First-principles data

compound	space group	method	stiffness coefficient c44 [GPa]	stiffness coefficient c55 [GPa]	stiffness coefficient c66 [GPa]	stiffness coefficient c14 [GPa]	stiffness coefficient c15 [GPa]	stiffness coefficient c16 [GPa]
C34H32N4O8Zn2	P-1	r²SCAN+rVV10	2.8	13.4	11.3	0.5	6.9	3.0